Simulation summary

When La2Fe4AsPN2 [No. 38] is calculated with PBEsol (remark: doubtful: it relaxed to a cell whose proportions differ from the given one's by over 8%), the unit cell volume (20 atoms) is 270.4 Å³.
We ran r²SCAN on HfTi3CN3 [No. 160] and found that its unit cell volume (hexagonal axes) is 245.0 Å³ and its number of atoms in the cell is 24.